Within r2SCAN+rVV10, Pm2TbIn3Te6 [C2/m] (remark: 4f levels left out) is found to have an energy above the hull (EAH) of 31 meV atom⁻¹, a density of states at the Fermi level of 0.02 per eV per atom, a bare Sommerfeld coefficient of 0.7 mJ/(mol K²), a calculated density of 6.33 g/cm^3 and a formation energy per atom including spin-orbit coupling of -1.137 eV per atom.
Within r2SCAN+rVV10, KNdS2 [R-3m] is found to have a S_vib(50 K) of 13.6 J/(mol K), a S_vib(100 K) of 45.2 J/(mol K), a S_vib(200 K) of 98.4 J/(mol K), a S_vib(298 K) of 134.8 J/(mol K), a S_vib(600 K) of 202.4 J/(mol K) and a S_vib(1000 K) of 252.8 J/(mol K).
Within PBEsol+DMFT, AlAu2Pd2 [No. 139] is found to have an electronic specific-heat coefficient γ of 3.610 mJ/(mol K²).
S5Sc2Zr [No. 12] was studied in a learned potential, quasi-harmonic to first order, at constant pressure, without any electrons' part, on a structure that the potential relaxed and DFT didn't, where its MLIP-predicted specific heat at constant pressure at 300 K equals 179.2 J/(mol K).
Within r2SCAN+rVV10, FH4In [No. 15] is found to have an energy above the hull (EAH) of 77 meV atom⁻¹, an atomization energy per atom of 2.70 eV per atom, a density of states at the Fermi level of 0.03 per eV per atom, a bare Sommerfeld coefficient of 0.48 mJ/(mol K²) and a calculated density of 2.32 g/cm^3.
Within DFT (r2SCAN), Ag8Al4Ga [No. 38] is found to have an energy above the hull (EAH) of 21 meV atom⁻¹, an atomization energy per atom of 3.12 eV per atom, a density of states at the Fermi level of 0.26 per eV per atom, a bare Sommerfeld coefficient of 8.1 mJ/(mol K²) and a calculated density of 7.96 g/cm^3.
Within DFT (PBEsol), LiNaSe [No. 129] is found to have a heat capacity at 300 K under constant pressure of 70.65 J/(mol K), a S(298.15 K) of 93.87 J/(mol K), a n_∞ (orientational average) of 2.134 and an optical birefringence (extraordinary minus ordinary) of -0.034.
BMgRh3 [No. 221] was studied in PBEsol+DMFT, where its electronic specific-heat coefficient γ equals 9.975 mJ/(mol K²).
Within DFT (r2SCAN), Ge3La3Y2 [No. 193] is found to have an energy above the hull (EAH) of 50 meV atom⁻¹, an atomization energy per atom of 4.79 eV per atom, a density of states at the Fermi level of 0.60 per eV per atom, a bare Sommerfeld coefficient of 11.44 mJ/(mol K²) and a calculated density of 5.95 g/cm^3.
Within PBEsol+DMFT, atokite (Pd3Sn) is found to have an electronic specific-heat coefficient γ of 1.532 mJ/(mol K²).
Within r2SCAN+rVV10, CrTeS [P3m1] is found to have an energy above the hull (EAH) of 114 meV atom⁻¹, an atomization energy per atom of 3.71 eV per atom, a density of states at the Fermi level of 0.36 per eV per atom, a bare Sommerfeld coefficient of 2.55 mJ/(mol K²), a calculated density of 5.32 g/cm^3 and a formation energy per atom including spin-orbit coupling of -0.602 eV per atom.
NbVCrMn [F-43m] was studied in DFT (r2SCAN), where its energy above the hull (EAH) equals 127 meV atom⁻¹, its atomization energy per atom equals 4.44 eV per atom, its density of states at the Fermi level equals 0.54 per eV per atom, its bare Sommerfeld coefficient equals 5.08 mJ/(mol K²) and its calculated density equals 7.60 g/cm^3.
Within DFT (r2SCAN), CaPdAlGe2 [I-4m2] is found to have an energy above the hull (EAH) of 89 meV atom⁻¹, an atomization energy per atom of 4.12 eV per atom, a density of states at the Fermi level of 0.21 per eV per atom, a bare Sommerfeld coefficient of 2.40 mJ/(mol K²) and a calculated density of 5.66 g/cm^3.
Within DFT (r2SCAN), TmZn3 [Pnma] is found to have an energy above the hull (EAH) of 0.0 meV atom⁻¹, a density of states at the Fermi level of 0.39 per eV per atom, a bare Sommerfeld coefficient of 3.72 mJ/(mol K²) and a calculated density of 8.72 g/cm^3.
PtRhW [No. 107] was studied in DFT (r2SCAN), where its energy above the hull (EAH) equals 57 meV atom⁻¹, its atomization energy per atom equals 6.61 eV per atom, its density of states at the Fermi level equals 0.70 per eV per atom, its bare Sommerfeld coefficient equals 4.95 mJ/(mol K²), its calculated density equals 17.96 g/cm^3 and its formation energy per atom including spin-orbit coupling equals -0.232 eV per atom.
MoRhV2 [No. 123] was studied in DFT (r2SCAN), where its energy above the hull (EAH) equals 47 meV atom⁻¹, its atomization energy per atom equals 5.36 eV per atom, its density of states at the Fermi level equals 1.03 per eV per atom, its bare Sommerfeld coefficient equals 9.68 mJ/(mol K²) and its calculated density equals 8.97 g/cm^3.
CoPd5 [No. 65] was studied in DFT (r2SCAN), where its energy above the hull (EAH) equals 4 meV atom⁻¹, its atomization energy per atom equals 4.22 eV per atom, its density of states at the Fermi level equals 0.79 per eV per atom, its bare Sommerfeld coefficient equals 11.10 mJ/(mol K²) and its calculated density equals 11.29 g/cm^3.
Within PBEsol+DMFT, AgCo7Ta4 [No. 166] (-3% uniaxial strain along [1-100], other dimensions held) is found to have an electronic specific-heat coefficient γ of 48.66 mJ/(mol K²).
Ca2Si9B36C [Cm] was studied in DFT (r2SCAN), where its energy above the hull (EAH) equals 21 meV atom⁻¹, its atomization energy per atom equals 5.94 eV per atom, its density of states at the Fermi level equals 0.25 per eV per atom, its bare Sommerfeld coefficient equals 28.8 mJ/(mol K²) and its calculated density equals 2.50 g/cm^3.
Within DFT (r2SCAN), BaSr2Ca [Pmmm] is found to have an energy above the hull (EAH) of 34 meV atom⁻¹, a density of states at the Fermi level of 0.84 per eV per atom, a bare Sommerfeld coefficient of 7.92 mJ/(mol K²) and a calculated density of 2.65 g/cm^3.
Within PBEsol+DMFT, BaCoP2Rh [No. 119] (on the lattice of BaRhCoAs2) is found to have an electronic specific-heat coefficient γ of 18.005 mJ/(mol K²).
Within DFT (r2SCAN), CuIn3La2 [No. 25] is found to have an energy above the hull (EAH) of 28 meV atom⁻¹, an atomization energy per atom of 3.71 eV per atom, a density of states at the Fermi level of 0.59 per eV per atom, a bare Sommerfeld coefficient of 8.40 mJ/(mol K²) and a calculated density of 7.09 g/cm^3.
Mg2Pt [No. 140] was studied in DFT (r2SCAN), where its heat capacity C_v at 50 K equals 19.8 J/(mol K), its heat capacity C_v at 100 K equals 44.1 J/(mol K), its heat capacity C_v at 200 K equals 63.6 J/(mol K), its heat capacity C_v at 298 K equals 69.3 J/(mol K), its heat capacity C_v at 600 K equals 73.5 J/(mol K) and its heat capacity C_v at 1000 K equals 74.4 J/(mol K).
Within DFT (r2SCAN), Mg4SiSn [No. 166] is found to have a S_vib(50 K) of 13.2 J/(mol K), a S_vib(100 K) of 50.4 J/(mol K), a S_vib(200 K) of 124.2 J/(mol K), a S_vib(298 K) of 177.0 J/(mol K), a S_vib(600 K) of 277.2 J/(mol K) and a S_vib(1000 K) of 352.8 J/(mol K).
Within PBEsol+DMFT, Ir3Rh [No. 221] is found to have an electronic specific-heat coefficient γ of 9.404 mJ/(mol K²).
LiAlSnS4 [Imma] was studied in a learned potential, harmonic, at constant volume, without any electrons' part, on a structure that the potential relaxed and DFT didn't, where its harmonic vibrational heat capacity at T = 298 K using a machine-learning force field (MLFF) equals 150.5 J/(mol K).
Bi2GaIn8 [No. 12] was studied in DFT (r2SCAN), where its atomization energy per atom equals 2.37 eV per atom, its density of states at the Fermi level equals 0.44 per eV per atom, its bare Sommerfeld coefficient equals 11.6 mJ/(mol K²), its calculated density equals 7.55 g/cm^3 and its formation energy per atom including spin-orbit coupling equals 0.047 eV per atom.
Within PBEsol+DMFT, Co6PtGe4 [P3m1] is found to have an electronic specific-heat coefficient γ of 62.03 mJ/(mol K²).
Cu2Se3 [R-3m] was studied in PBEsol+DMFT, where its electronic specific-heat coefficient γ equals 7.135 mJ/(mol K²).
Within DFT (r2SCAN), GaZn5 [No. 189] is found to have an energy above the hull (EAH) of 51 meV atom⁻¹, an atomization energy per atom of 1.65 eV per atom, a density of states at the Fermi level of 0.23 per eV per atom, a bare Sommerfeld coefficient of 3.24 mJ/(mol K²) and a calculated density of 7.15 g/cm^3.
Within PBEsol+DMFT, GePtV [No. 11] is found to have an electronic specific-heat coefficient γ of 4.998 mJ/(mol K²).
Within a learned potential, harmonic, on a structure that the potential relaxed and DFT didn't, Fe2GaO6Rb3 [No. 4] is found to have an ω_upper/ω_lower of the lowest phonon gap (MLIP, 1 if none) of 1.37, a zero-point vibrational energy (ZPVE) from a machine-learning interatomic potential of 53.3 meV atom⁻¹ and a harmonic lattice entropy at 298 K from ML force field phonons of 338 J/(mol K).